First-principles data

Ga2Mo3NbC2 in No. 156; DFT (r2SCAN); volume of the unit cell 108.3 Å³; number of atoms in the cell 8; volume per atom 13.54 Å³
VZrTa10 in No. 12; PET-OMat-S (machine-learned potential); volume of the unit cell 437.4 Å³; number of atoms in the cell 24